Simulation summary

With r2SCAN+rVV10 with HSE06 band edges, we obtain for CaSnF6(01-12) [R-3] covered by Pt2Si(100) [I4/mmm] (remark: this method failed a lab check: a barrier's change between two metals on one substrate) a φ_Bn of 1.84 eV and a φ_Bp of 6.13 eV.

With r2SCAN with HSE06 band edges, we obtain for ZrNi on AlN(10-10) (remark: this method failed its lab check) a φ_Bn of 2.46 eV and a φ_Bp of 3.15 eV.